Simulation summary

Na$_2$BiNbO$_6$ (space group R3) by HSE06 → calculated band gap 2.92 eV
dipotassium telluride (space group Fm$\bar{3}$m), structure from r2SCAN with the rVV10 vdW correction by PBE0 → calculated band gap 3.66 eV
Sr$_2$CaTi$_3$O$_9$ (space group Fmm2) by r2SCAN → calculated band gap 2.49 eV
C$_{10}$H$_4$I$_2$ (space group P2$_1$/c) by HSE06 → calculated band gap 3.39 eV
Cs2LaPuSe4 (space group P2/m) by HSE06 → calculated band gap 2.05 eV
C4H15N5O5S (space group P-1) by HSE06 → calculated band gap 5.79 eV
Cd$_2$Sb$_4$SiBr$_8$ (space group P3m1) by HSE06 → calculated band gap 1.42 eV
Ni$_3$Sn$_4$ (space group C2/m), [001], [010] shear strain component = +3% by HSE06 → calculated band gap 0.00 eV [experiment: unstrained Ni3Sn4 (C2/m): band gap = 0 eV (metallic, no gap)]
CsKTe (space group P4/nmm) by HSE06 → calculated band gap 2.85 eV
CoAu5In2Bi2 (space group P3m1), at 1 GPa by PBEsol → calculated band gap 0.00 eV
SbICl$_2$ (space group P$\bar{1}$) by HSE06 → calculated band gap 3.44 eV
LaHBrI (space group R3m), under 1.5 GPa pressure by r2SCAN0 → calculated band gap 5.36 eV
DyAgSi (space group P$\bar{6}$2m) by r2SCAN → calculated band gap 0.00 eV
cadmium tin diphosphide chalcopyrite by vdW-DF2 → calculated band gap 0.44 eV [experiment: band gap = 1.17 eV (chalcopyrite, direct, lowest interband transition A)]
AgPO3 (space group R-3), on the lattice of AgVO3 by HSE06 → calculated band gap 1.92 eV
NbO10P2Sb (space group P4mm), under biaxial strain of -1.6% in the (001) plane by r2SCAN → calculated band gap 2.47 eV